{"compound": "triclinic In3ZnPTe4", "space_group": "P1, triclinic", "method": "r²SCAN+D3(BJ)", "theoretical band gap [eV]": 1.3}
{"compound": "CrPt5As", "space_group": "P4/mmm", "method": "optB88-vdW", "density of states within about 0.4 eV of the Fermi energy [states/eV per atom]": 0.761, "electron spin polarization in an energy window around EF [%]": 66.57, "highest spin moment of any atom [μB]": 2.966}
{"compound": "triclinic C10H6BrN3S", "space_group": "P-1, triclinic", "method": "r²SCAN+rVV10", "E_above_hull [meV atom⁻¹]": 370, "cohesive energy [eV atom⁻¹]": 5.10, "density [g/cm³]": 1.90}
{"compound": "AuInSnS3", "space_group": "Cmcm", "method": "r²SCAN with spin–orbit coupling", "remark": "The undoped crystal's own electrons and holes change the coefficient by 10 μV/K or more up to 10¹⁸ per cm³ at 900 K, and the second set's often at heavier doping and lower temperature too. Those values hang on the gap, and on giving electrons and holes the same relaxation time. r2SCAN usually makes a gap too narrow. HSE06 gives these bands a gap of 1.26 eV", "Seebeck coefficient S (undoped, DOS scattering, 600 K) [μV K⁻¹]": 301, "Seebeck coefficient S (undoped, DOS scattering, 900 K) [μV K⁻¹]": 220}
{"compound": "orthorhombic Ni2CoSi6(031) surface", "space_group": "Cmcm, orthorhombic", "system": "no spin", "method": "GGA-PBEsol", "workfunction [eV]": 4.9}
{"compound": "triclinic C26H28CdN4O8", "space_group": "P-1, triclinic", "method": "r²SCAN+rVV10", "band gap pressure coefficient [meV/GPa]": -121, "theoretical volumetric deformation potential of the energy gap [eV]": 2.26, "theoretical aV (lowest direct gap) [eV]": 2.33, "incompressibility K [GPa]": 18.6}
{"compound": "NbSnS2Se2", "space_group": "P-3m1", "system": "-1.2% biaxial strain in the (0001) plane", "method": "r²SCAN+D3(BJ)", "density of states within about 0.2 eV of the Fermi energy [states/eV per atom]": 0.342, "strain energy [meV atom⁻¹]": 3.423, "direction-averaged in-plane stress σip (positive for tension) [GPa]": -2.083}
{"compound": "LiCaMgSiN3", "space_group": "C2/m", "system": "(11-2) surface, ending in Li over MgSiN", "method": "r²SCAN", "offset of the empty surface band minimum below the bulk CBM [eV]": 1.33, "directionally averaged tensile surface stress [N/m]": 1.4}